Simulation summary

crystal, space group, functional, result
Ca2HfZrO6, P21/c, DFT-r2SCAN, cell volume 255.8 Å³; number of formula units Z 2
TiAlLaBaO₆, P4₂/mmc, DFT-r2SCAN, cell volume (Z = 2) 236.0 Å³
Li2CAs2, I4/mmm, DFT (LDA), cell volume (Z = 2) 253.8 Å³
BaCuGaSn2, I4mm, r2SCAN+SOC, cell volume 247.4 Å³; number of formula units Z 2; volume per atom 24.74 Å³